CaYAl3O7 (space group P21) was studied in r2SCAN meta-GGA (remark: signs depend on the cell's orientation), where its nonlinear optical coefficient d$_{14}$ equals 0.29 pm/V, its nonlinear optical coefficient d$_{22}$ equals 0.28 pm/V, its nonlinear optical coefficient d$_{23}$ equals -0.02 pm/V and its nonlinear optical coefficient d$_{16}$ equals -0.01 pm/V.

Within r2SCAN meta-GGA, the magnesium cadmium selenide MgCd$_2$Se$_3$ (space group Imm2) (remark: signs depend on the cell's orientation) is found to have a nonlinear optical coefficient d$_{31}$ of -17.5 pm/V, a nonlinear optical coefficient d$_{32}$ of 17.3 pm/V and a nonlinear optical coefficient d$_{33}$ of 0.02 pm/V.

Within r2SCAN meta-GGA, ZnGaAlTeSe3 (space group P1) (remark: signs depend on the cell's orientation) is found to have a nonlinear optical coefficient d$_{22}$ of 1.33 pm/V, a nonlinear optical coefficient d$_{16}$ of -1.07 pm/V, a nonlinear optical coefficient d$_{33}$ of 0.97 pm/V and a nonlinear optical coefficient d$_{12}$ of -0.04 pm/V.

Within r2SCAN meta-GGA, LiGaSiO$_4$ (space group Pna2$_1$) (remark: signs depend on the cell's orientation) is found to have a nonlinear optical coefficient d$_{32}$ of -0.27 pm/V, a nonlinear optical coefficient d$_{33}$ of 0.27 pm/V and a nonlinear optical coefficient d$_{31}$ of -0.15 pm/V.

the lanthanum zinc titanium oxide La$_2$ZnTi$_2$O$_8$ (space group P-4m2) was studied in r2SCAN meta-GGA (remark: signs depend on the cell's orientation), where its nonlinear optical coefficient d$_{31}$ equals 0.71 pm/V.

Zn$_2$TeSe (space group Cm) was studied in r2SCAN meta-GGA (remark: signs depend on the cell's orientation), where its nonlinear optical coefficient d$_{11}$ equals 38.9 pm/V, its nonlinear optical coefficient d$_{32}$ equals -30.9 pm/V, its nonlinear optical coefficient d$_{13}$ equals -21.9 pm/V, its nonlinear optical coefficient d$_{33}$ equals 17.6 pm/V, its nonlinear optical coefficient d$_{31}$ equals 15.3 pm/V and its nonlinear optical coefficient d$_{12}$ equals -14.3 pm/V.

Within r2SCAN meta-GGA, CdZn3Se4 (space group Amm2) (remark: signs depend on the cell's orientation) is found to have a nonlinear optical coefficient d$_{32}$ of 24.9 pm/V, a nonlinear optical coefficient d$_{31}$ of -22.4 pm/V and a nonlinear optical coefficient d$_{33}$ of 2.09 pm/V.

Within r2SCAN meta-GGA, TiP$_2$S$_6$ (space group R3) (remark: signs depend on the cell's orientation) is found to have a nonlinear optical coefficient d$_{22}$ of 37.0 pm/V, a nonlinear optical coefficient d$_{31}$ of -1.37 pm/V, a nonlinear optical coefficient d$_{33}$ of 1.22 pm/V and a nonlinear optical coefficient d$_{11}$ of 0.45 pm/V.

Within r2SCAN meta-GGA, the silver vanadium selenide Ag$_3$VSe$_4$ (space group P-43m) (remark: signs depend on the cell's orientation) is found to have a nonlinear optical coefficient d$_{14}$ of 3.71 pm/V.

K2S3 (space group Cmc21) was studied in r2SCAN meta-GGA (remark: signs depend on the cell's orientation), where its nonlinear optical coefficient d$_{33}$ equals -45.3 pm/V, its nonlinear optical coefficient d$_{31}$ equals -39.7 pm/V and its nonlinear optical coefficient d$_{32}$ equals -3.57 pm/V.